Crystal; Space group; Functional; Result
PbSiC; P-3m1, trigonal; PET-OMat-S (machine-learned potential); conventional cell volume (6 atoms) 133.5 Å³
SiSn; P63/mmc, hexagonal; DFT-r2SCAN; "conventional cell volume 89.99 Å³; number of formula units Z 2"
zinc(II) oxide (ZnO); P42/mmc, tetragonal; optB88-vdW; "conventional cell volume (Z = 2) 49.29 Å³; volume per atom 12.32 Å³"
Sn7SbO16; Immm; r2SCANh; conventional cell volume (Z = 2) 583.2 Å³
alpha-TiPt; -; SevenNet-l3i5 (machine-learned potential); conventional cell volume (4 atoms) 62.83 Å³
Ca2Ni14B; P42/mnm, tetragonal; DFT-r2SCAN; "conventional cell volume 834.4 Å³; number of formula units Z 4"
Sr2Ca5Ni2; Cmce, orthorhombic; DFT-r2SCAN; "conventional cell volume 1272 Å³; number of formula units Z 4; volume per atom 35.34 Å³"
AgZrF6; I4/m; DFT-HSE06; "conventional cell volume 300.5 Å³; number of atoms in the cell 16; volume per atom 18.78 Å³"
C7H9AuN4S2; P-1, triclinic; r2SCAN+rVV10; "conventional cell volume (Z = 2) 545.1 Å³; volume per atom 11.85 Å³"
beta-caesium chloride; -; DFT-PBEsol; conventional cell volume (8 atoms) 328.4 Å³
InGa2Se4; Cc, monoclinic; r2SCAN+rVV10; conventional cell volume (56 atoms) 1500 Å³
MgPt2Si2; C2/m, monoclinic; SOGGA11; "conventional cell volume 167.3 Å³; number of atoms in the cell 10"